Computed values

PBEsol gives Ti2SnO6 [P-31m] a directionally averaged hole effective mass (harmonic mean) of 1.304 mₑ, a Hill-averaged shear modulus GH of 111.5 GPa, an E_Hill of 284.2 GPa, a C11 of 383.3 GPa and a C12 of 150.4 GPa.
r²SCAN+rVV10 gives C14H14NiO16 [P-1, #2] (remark: doubtful) a directionally averaged hole effective mass (harmonic mean) of 8.125 mₑ.